First-principles data

Q: What does DFT-r2SCAN give for tetragonal NdMnPO (#129)?
A: The elastic shear modulus is 45.8 GPa, the elastic modulus (E) is 116 GPa, the Poisson's ratio (μ) is 0.26, the crystal density is 5.84 g/cc, the K is 79.3 GPa and the universal anisotropy factor AU is 0.56.